crystal, space group, theory, states at the Fermi level [per eV per atom]
Cr1 Ir6 Ru5, "Cmmm, #65", DFT (r2SCAN), 0.89
nickel(II) telluride, "R-3m, #166", r²SCAN+rVV10, 0.68
BaSrCuGeSi2, Fmmm, DFT (r2SCAN), 0.16
Ag2 La3 Sn4, "C2/m, #12", DFT (r2SCAN), 0.38
Mo1 S4 Ti2, "C2/m, #12", DFT (r2SCAN), 0.33
Am1 Fr1 Po2, "R-3m, #166", r²SCAN+rVV10, 0.84
Co1 Ti3, "Pnma, #62", DFT (r2SCAN), 1.02
Au4 Sc1 Zn3, "P4/mmm, #123", DFT (r2SCAN), 0.33
Ba1 Co1 Sb2, "Cmcm, #63", r²SCAN+rVV10, 0.49
La2Pd3Al4Si, P-4m2, DFT (r2SCAN), 0.61
Pt7ZnBi2P2, I4/mmm, DFT (r2SCAN), 0.50
Ag2 Ca3 Sn1, "P-3m1, #164", DFT (r2SCAN), 0.30
HfSb, Cmcm, DFT (r2SCAN), 0.57
P1 Rh1 Ta1, "Pnma, #62", DFT (r2SCAN), 0.56
Fe1 Ga3 Ge2 La3, "P-62m, #189", DFT (r2SCAN), 0.24
La1 N4 Th3, "Cmmm, #65", DFT (r2SCAN), 0.38
B2 Fe1 Mn2, "P4/mbm, #127", DFT (r2SCAN), 0.52
Pd3 Sn4 Sr2 Zn1, "P-4m2, #115", DFT (r2SCAN), 0.41
As2 Cr1 Sc1, "R-3m, #166", DFT (r2SCAN), 0.11
As2 Au1 Cu1 Mg2, "Pm, #6", DFT (r2SCAN), 0.028
Ru1 Ta1 Ti1 W1, "P4mm, #99", DFT (r2SCAN), 0.52
Zr4NiSi4, C2/m, DFT (r2SCAN), 0.56
Cu14 Se10 Tl5, "C2/m, #12", DFT (r2SCAN), 0.28
Cd1 Pb1 Yb2, "Fm-3m, #225", DFT (r2SCAN), 0.47
Fe1 Ga8 Lu2, "P4/mmm, #123", DFT (r2SCAN), 0.32
Ca3NiGa2, Pnma, DFT (r2SCAN), 0.73
Sc1 Y3, "Pmmn, #59", DFT (r2SCAN), 0.87
La6 Rh2 Sn1, "C2/m, #12", DFT (r2SCAN), 0.84
Sc5TiNi6, Immm, DFT (r2SCAN), 0.76
Au6 In1 Mn1, "P4/mmm, #123", DFT (r2SCAN), 0.35
Mn2 Nb1 Ti6, "C2/m, #12", DFT (r2SCAN), 1.05
Ca3TiNb3N8, R-3m, DFT (r2SCAN), 0.17